Simulation summary

When the defect chalcopyrite Ga<sub>2</sub>ZnTe<sub>4</sub>(001) surface (outermost layer a half-occupied layer of Ga, subsurface 2 Te, from the bulk band edges) is calculated with r2SCAN+rVV10, the surface electron affinity is 3.73 eV. When the ZnTe(10-11) surface (No. 181) (outermost layer a half-occupied layer of Zn, subsurface Zn and Te, from the bulk band edges) is calculated with hybrid DFT (HSE06), the surface electron affinity is 3.95 eV. In experiments on ZnTe (cubic, F-43m), the surface electron affinity is 3.53 eV (298 K). We ran r2SCAN+rVV10 on the rock-salt PbPo(110) surface (outermost layer a half-occupied layer of PbPo, subsurface PbPo, from the bulk band edges) and found that its surface electron affinity is 4.10 eV. When the CaZrAs<sub>2</sub>O<sub>8</sub>(112) surface (No. 119) (outermost layer 2 O, subsurface O, from the bulk band edges) is calculated with hybrid DFT (HSE06), the surface electron affinity is 2.61 eV. When the VLiSi<sub>2</sub>O<sub>6</sub>(001) surface (No. 15) (9.9 Å thin film) is calculated with r2SCAN+D3(BJ), the surface electron affinity is 5.11 eV. We ran HSE06+D3 on a sheet of ScSiTe3 (P-31m) (1 layer) and found that its surface electron affinity is 4.50 eV. When the (010) surface of Ag2GeTe3 (Cc) (20.0 Å film) is calculated with DFT (r2SCAN), the surface electron affinity is 4.72 eV. When the Y₆OsI₁₀(113̄) surface (P1̄, triclinic) (top layer 4 I (out of Y₄OsI₁₀), then Y, Y₄OsI₆ (out of Y₄OsI₁₀) and Y, from the bulk band edges) is calculated with r2SCAN+rVV10, the surface electron affinity is 4.00 eV. We ran r2SCAN+rVV10 on the (100) surface of C5H6N3NaO7 (P21/m) (ending in 2 H over H2O4, from the bulk band edges) and found that its surface electron affinity is 3.89 eV. When the Sr<sub>2</sub>Mn<sub>3</sub>H<sub>2</sub>P<sub>4</sub>O<sub>16</sub>(10-1) surface (No. 14) (outermost layer O, subsurface O and Sr, from the bulk band edges) is calculated with r2SCAN+U, the surface electron affinity is 2.35 eV. When the Al<sub>2</sub>GaB<sub>2</sub>As<sub>5</sub>(11-20) surface (No. 160) (7.5 Å thin film) is calculated with rev-vdW-DF2, the surface electron affinity is 4.17 eV. We ran hybrid DFT (HSE06) on the GaLaOSe<sub>2</sub>(010) surface (No. 29) (outermost layer Se, subsurface Ga, from the bulk band edges) and found that its surface electron affinity is 4.68 eV.